Simulation summary

Calculations on BiAuSeS (space group R3m) with r²SCAN+rVV10 yield an effective mass of electrons of 0.25 m₀.

With r²SCAN, we obtain for SrGeP2 (space group I-42d) an effective mass of electrons of 0.39 m₀.

Calculations on Sr2GaTiS5 (space group Cmc21) with r²SCAN yield an effective mass of electrons of 28.00 m₀.

With r²SCAN+rVV10, we obtain for Fr4H3F (space group Pm-3m) an effective mass of electrons of 0.38 m₀.

Calculations on NiNp3O10 (space group P-1) with r²SCAN yield an effective mass of electrons of 12.00 m₀.

With AM05, we obtain for Lu2C3N6 (space group C2/m) an effective mass of electrons of 0.76 m₀.

Calculations on Mg7S5Se2 (space group R-3m) with mBJ yield an effective mass of electrons of 0.37 m₀.

Calculations on chalcopyrite AgInS2 (space group I-42d) with r²SCAN yield an effective mass of electrons of 0.15 m₀.